Simulation summary

triclinic lithium cobalt orthosilicate (space group P1), element: Co by PBEsol+U+V → mean U by linear response 7.30 eV, mean V to the ligands by linear response 1.04 eV, d share of the valence-band top by PBEsol+U+V 6 %
tetragonal VTcI<sub>6</sub> (space group P4<sub>2</sub>/m), element: V by PBEsol+U+V → mean U by linear response 5.44 eV, mean V to the ligands by linear response 0.25 eV, d share of the valence-band top by PBEsol+U+V 1 %
monoclinic Li<sub>2</sub>NiTcO<sub>4</sub> (space group P2/m), element: Tc by PBEsol+U+V → mean U by linear response 4.33 eV, mean V to the ligands by linear response 0.85 eV, d share of the valence-band top by PBEsol+U+V 23 %